First-principles data

In$_8$P$_7$Sb in P-4m2, tetragonal by r²SCAN -> unit cell volume (16 atoms) 428.9 Å³
TaAl$_7$ in Fm-3m, cubic by r²SCAN -> unit cell volume 511.7 Å³, number of atoms in the cell 32
Pb$_2$ZrTiO$_6$ in I4mm, tetragonal by PET-OMat-S (machine-learned potential) -> unit cell volume 282.1 Å³, number of atoms in the cell 20
AlSbO$_4$ in P3$_2$21, trigonal by PBE+D3(BJ) -> volume of the unit cell (18 atoms) 267.2 Å³, volume per atom 14.85 Å³
NaTl2PbBr5 in Cmc21 by r²SCAN+rVV10 -> unit cell volume (Z = 4) 1174 Å³
TiZrB$_4$ in P6/mmm, hexagonal by GGA-PBEsol -> unit cell volume 55.38 Å³, number of formula units Z 1
Ga$_2$AlAs$_2$Sb in P3m1, trigonal by r²SCAN -> conventional cell volume (Z = 2) 298.6 Å³
PdAlO$_2$ in R-3m, rhombohedral by HSE -> unit cell volume (hexagonal axes) 123.6 Å³, number of atoms in the cell 12, volume per atom 10.30 Å³
Sb$_2$O$_5$ in Cmcm, orthorhombic by GGA-PBEsol -> volume of the unit cell 391.4 Å³, number of atoms in the cell 28, volume per atom 13.98 Å³
ScO2 in Immm by GGA-PBEsol -> conventional cell volume 129.7 Å³, number of formula units Z 4, volume per atom 10.81 Å³
HgSc2Se4 in P-3m1 by r²SCAN+rVV10 -> cell volume V 368.6 Å³, number of formula units Z 2
PbZrSe$_3$ in Pnma, orthorhombic by GGA-PBEsol -> cell volume (Z = 4) 526.3 Å³
RaBaTh$_2$O$_6$ in Fm-3m, cubic by HSE -> conventional cell volume (40 atoms) 766.4 Å³
Au2Al in Fmmm by MACE-MPA-0 (machine-learned potential) -> unit cell volume (12 atoms) 203.2 Å³
CdPtO$_2$(OH)$_2$ in C2/m, monoclinic by r²SCAN -> unit cell volume 171.8 Å³, number of formula units Z 2, volume per atom 10.74 Å³
Mg$_3$In$_{28}$CrN$_{32}$ in P3m1, trigonal by r²SCAN -> unit cell volume 979.2 Å³, number of atoms in the cell 64
Ca2YOF5 in Imm2 by r²SCAN -> conventional cell volume 239.9 Å³, number of atoms in the cell 18, volume per atom 13.33 Å³
Sr$_8$Ca in I4/mmm, tetragonal by r²SCAN -> unit cell volume (Z = 2) 996.7 Å³
NbZn2Al3 in P4/mmm by PET-OMAD-S (machine-learned potential) -> unit cell volume 94.30 Å³, number of atoms in the cell 6
BCl<sub>2</sub>KS<sub>3</sub>Zn<sub>2</sub> in R32 by r²SCAN+D3(BJ)-ATM -> volume of the unit cell (hexagonal axes, Z = 3) 622.1 Å³
TlBiO$_2$ in Pm, monoclinic by rev-vdW-DF2 -> unit cell volume 80.16 Å³, number of atoms in the cell 4
Al$_4$TeSeP$_2$ in Fmm2, orthorhombic by PET-OMat-S (machine-learned potential) -> cell volume 711.6 Å³, number of atoms in the cell 32, volume per atom 22.24 Å³
Zr$_3$Ti$_2$Mn$_3$ in P6/mmm, hexagonal by r²SCAN -> conventional cell volume (Z = 3) 427.0 Å³, volume per atom 17.79 Å³
Hf$_2$NbAl in Cmcm, orthorhombic by r²SCAN -> conventional cell volume 308.6 Å³, number of atoms in the cell 16
Mn$_2$B in I4/mcm, tetragonal by GGA-PBEsol -> volume of the unit cell (12 atoms) 102.0 Å³, volume per atom 8.504 Å³
LiGe$_4$P$_3$ in Amm2, orthorhombic by r²SCAN -> cell volume V (Z = 2) 333.9 Å³
Zn3P2O8 in C2/c by MACE-MPA-0 (machine-learned potential) -> unit cell volume 718.3 Å³, number of atoms in the cell 52
BiSeI in P3m1 by r²SCAN+rVV10 -> unit cell volume 208.0 Å³, number of formula units Z 2
SnGe3 in P3m1 by GGA-PBE -> cell volume 107.5 Å³, number of atoms in the cell 4, volume per atom 26.87 Å³
MoAl in Cmcm, orthorhombic by r²SCAN -> volume of the unit cell (Z = 4) 120.8 Å³
MgPd$_2$Sb in Immm, orthorhombic by MACE-MPA-0 (machine-learned potential) -> cell volume (Z = 2) 138.4 Å³
CuAgCdI$_4$ in C2, monoclinic by HSE -> unit-cell volume (Z = 2) 519.7 Å³, volume per atom 37.12 Å³